r2SCAN meta-GGA run on Zr6RuIn2 (P-62m) finished: interband ε2 (0.5 eV) = 82, interband ε2 (0.75 eV) = 43, interband ε2 (1 eV) = 32, interband ε2 (1.25 eV) = 26, interband ε2 (1.5 eV) = 21, interband ε2 (2 eV) = 18
r²SCAN+rVV10 run on Bi2Cu2InO4Te2 (I4/mmm) finished: interband ε2 (3 eV) = 5.5, interband ε2 (5 eV) = 8.2
r²SCAN+rVV10 run on Ca2IrGa (R3m) finished: interband ε2 (3 eV) = 5.8, interband ε2 (5 eV) = 3.1
r²SCAN+rVV10 run on Ni2PtSe6 (C2/m) finished: interband ε2 (3 eV) = 11, interband ε2 (5 eV) = 4.8
r2SCAN meta-GGA run on La2CoAl8 (P4/mmm) finished: interband ε2 (3 eV) = 18, interband ε2 (5 eV) = 7.2
r2SCAN meta-GGA run on Au3In2Ge (Cmc21) finished: interband ε2 (0.5 eV) = 149, interband ε2 (0.75 eV) = 101, interband ε2 (1 eV) = 71, interband ε2 (1.25 eV) = 48, interband ε2 (1.5 eV) = 32, interband ε2 (2 eV) = 19
r2SCAN meta-GGA run on Ta4CoB (P4/mcc) finished: interband ε2 (0.5 eV) = 73, interband ε2 (0.75 eV) = 51, interband ε2 (1 eV) = 51, interband ε2 (1.25 eV) = 41, interband ε2 (1.5 eV) = 32, interband ε2 (2 eV) = 27
r²SCAN+rVV10 run on La6Si2Te3Se (C2/m) finished: interband ε2 (0.5 eV) = 5.5, interband ε2 (0.75 eV) = 2.7, interband ε2 (1 eV) = 3.4, interband ε2 (1.25 eV) = 7.5, interband ε2 (1.5 eV) = 8.3, interband ε2 (2 eV) = 6.3
r2SCAN meta-GGA run on Hf3Co2Ir (Cmmm) finished: interband ε2 (3 eV) = 17, interband ε2 (5 eV) = 12
r²SCAN+rVV10 run on Sr6PdPt (Amm2) finished: interband ε2 (3 eV) = 4.4, interband ε2 (5 eV) = 2.7
r2SCAN meta-GGA run on L12 NbCo3 (Pm-3m) finished: interband ε2 (0.5 eV) = 23, interband ε2 (0.75 eV) = 15, interband ε2 (1 eV) = 19, interband ε2 (1.25 eV) = 28, interband ε2 (1.5 eV) = 38, interband ε2 (2 eV) = 53
r2SCAN meta-GGA run on V3Zn3N (Fd-3m) finished: interband ε2 (0.5 eV) = 57, interband ε2 (0.75 eV) = 51, interband ε2 (1 eV) = 48, interband ε2 (1.25 eV) = 32, interband ε2 (1.5 eV) = 29, interband ε2 (2 eV) = 17
r2SCAN meta-GGA run on La2Mg16Al (R3m) finished: interband ε2 (3 eV) = 10, interband ε2 (5 eV) = 1.7
r2SCAN meta-GGA run on SrAu6In2Al2 (C2/m) finished: interband ε2 (3 eV) = 8.6, interband ε2 (5 eV) = 4.5
r2SCAN meta-GGA run on GdFeSi (P4/nmm) finished: interband ε2 (3 eV) = 12, interband ε2 (5 eV) = 7.7
r2SCAN meta-GGA run on TaNi4Pt (F-43m) finished: interband ε2 (0.5 eV) = 72, interband ε2 (0.75 eV) = 100, interband ε2 (1 eV) = 71, interband ε2 (1.25 eV) = 47, interband ε2 (1.5 eV) = 36, interband ε2 (2 eV) = 25
r2SCAN meta-GGA run on W8Ru (I4/mmm) finished: interband ε2 (0.5 eV) = 144, interband ε2 (0.75 eV) = 70, interband ε2 (1 eV) = 42, interband ε2 (1.25 eV) = 27, interband ε2 (1.5 eV) = 21, interband ε2 (2 eV) = 21
r2SCAN meta-GGA run on Y5Pd4In (P4/mmm) finished: interband ε2 (0.5 eV) = 53, interband ε2 (0.75 eV) = 20, interband ε2 (1 eV) = 16, interband ε2 (1.25 eV) = 15, interband ε2 (1.5 eV) = 16, interband ε2 (2 eV) = 11
r2SCAN meta-GGA run on Ni9CuAl2 (P4/mmm) finished: interband ε2 (0.5 eV) = 63, interband ε2 (0.75 eV) = 67, interband ε2 (1 eV) = 66, interband ε2 (1.25 eV) = 40, interband ε2 (1.5 eV) = 28, interband ε2 (2 eV) = 20
r2SCAN meta-GGA run on BaPtAs2 (Cmcm) finished: interband ε2 (3 eV) = 9.2, interband ε2 (5 eV) = 7.8
r2SCAN meta-GGA run on CaMg5Ag2 (Immm) finished: interband ε2 (0.5 eV) = 105, interband ε2 (0.75 eV) = 62, interband ε2 (1 eV) = 26, interband ε2 (1.25 eV) = 15, interband ε2 (1.5 eV) = 13, interband ε2 (2 eV) = 9.0
r2SCAN meta-GGA run on Pt2InSn2 (P63/mmc) finished: interband ε2 (3 eV) = 17, interband ε2 (5 eV) = 6.9
r2SCAN meta-GGA run on Y2Pd4Ga3Ge (P-4m2) finished: interband ε2 (3 eV) = 7.4, interband ε2 (5 eV) = 6.9
r²SCAN+U run on Sr2FeAlO6 (P4/mmm) finished: interband ε2 (3 eV) = 6.0, interband ε2 (5 eV) = 0.83